Q: What does r²SCAN+rVV10 give for CuAu3(100) [Pm-3m] on top of BeO(10-10) [P63mc] (remark: this method failed a lab check: work of separation)?
A: The ideal work of separation is 0.925 J m⁻².

Task: estimate the r²SCAN result for NpMnCoP2 [I-4m2, no. 119].
Answer: Fermi-level density of states g(EF) in the presence of SOC 0.52 per eV per atom

Q: What does PET-OMAD-S (machine-learned potential) give for CaAl2As2 [R-3m, no. 166] (remark: without LO-TO splitting)?
A: The highest Γ-point phonon frequency is 409 cm-1.

Q: What does HSE give for Ba2Fe3O8 [P-1]?
A: The ion-clamped dielectric constant is 5.39, the index of refraction (n) is 2.32, the birefringence Δn is 0.728, the below-gap reflectance is 0.158 and the optical polarizability is 25.9 Å³ per formula unit.

Q: What does r²SCAN+U give for the (0001) surface of Mg4VO5 [P63/mmc]?
A: The surface energy γ is 2.40 J m⁻².

Q: What does r²SCAN+U give for V2OF5 [P1, no. 1]?
A: The energy above the hull (EAH) is 0.0 meV atom⁻¹ and the crystallographic density Dx is 3.52 g cm⁻³.

Q: What does r²SCAN give for Ca2TaN3 [Cmce, no. 64]?
A: The electron density-of-states effective mass is 0.58 m_0, the conduction-band effective DOS at room temperature is 1.1e+19 per cm³, the gap to the next-higher conduction band is 0.46 eV, the effective mass (holes) is 0.85 m_0, the hole density-of-states effective mass is 1.8 m_0 and the effective density of states at the valence band edge at room temperature is 6.1e+19 per cm³.

Q: What does r²SCAN give for Fr3ZnF6 [Fm-3m]?
A: The reflectivity (450 nm) is 4 %, the reflectivity (550 nm) is 5 %, the reflectivity (633 nm) is 2 % and the reflectivity (650 nm) is 2 %.

Q: What does r²SCAN give for Zn2P3Cl [C2/c, no. 15]?
A: The average QTAIM atomic volume of Zn is 13.9 Å3, the average QTAIM atomic volume of P is 20.4 Å3 and the average QTAIM atomic volume of Cl is 26.8 Å3.

Q: What does r²SCAN+rVV10 shifted to the HSE06 gap give for platinum dioxide [R-3m, no. 166]?
A: The ordinary refractive index at 589 nm is 2.94 and the n (E ∥ c, λ = 589 nm) is 2.24.

Task: estimate the r²SCAN result for NiPd5Au6 [Immm].
Answer: DOS at EF 0.48 per eV per atom

Task: estimate the r²SCAN+rVV10 result for HgBiSb [I4mm, no. 107].
Answer: geometric thickness of one layer (without vdW radii) 6.26 Å, monolayer strain on release from the crystal -0.4 %, interlayer spacing in the crystal 9.07 Å and minimum interatomic separation between neighbouring layers 3.63 Å

Q: What does r²SCAN+U give for Ra2La2NiW2O12 [R-3m, no. 166]?
A: The me* (∥ ab) is 1.9 m_0 and the electron mass parallel to the c-axis is 11 m_0.

Q: What does r²SCAN+U give for Sr3FeTiO7 [I4mm] (remark: metallic, and in good metals electrons carry most of the heat)?
A: The Pugh ratio (K/G) is 1.71, the speed of sound (longitudinal) is 7.06 km s⁻¹, the shear-wave speed cs is 4.05 km s⁻¹, the average acoustic velocity is 4.50 km s⁻¹, the Debye characteristic temperature is 574 K and the minimal lattice thermal conductivity (k_min) is 1.5 W/m·K.

Q: What does r²SCAN give for Cs2PtGe3 [P-62m, no. 189]?
A: The enthalpy of formation is -0.31 eV per atom.

Q: What does r²SCAN give for LuScIn [P63/mmc]?
A: The interband ε2 at 0.5 eV is 19, the interband ε2 at 0.75 eV is 18, the interband ε2 at 1 eV is 26, the interband ε2 at 1.25 eV is 35, the interband ε2 at 1.5 eV is 29 and the interband ε2 at 2 eV is 16.